Simulation summary

Formula & Space group & Method & Position of the strongest infrared absorption band [1/cm] & Integrated molar absorption coefficient of the strongest IR band [km/mol] & Total infrared intensity [km/mol] & max. polar LO freq. [1/cm] \\
\hline
monoclinic Cs4 Cu3 F10 & C2 & r2SCAN and HSE06 & 460 & 577 & 2777 & 519 \\
triclinic C14H14CoN2O8 & P-1 & r2SCAN+rVV10 and HSE06 & 3371 & 5780 & 21568 & 3410 \\
α-V2O5 & - & r2SCAN+rVV10 and r2SCAN & 499 & 4125 & 12105 & 1104 \\
monoclinic Co1 K2 O2 & P21/c & r2SCAN+U and HSE06 & 691 & 447 & 1507 & 752 \\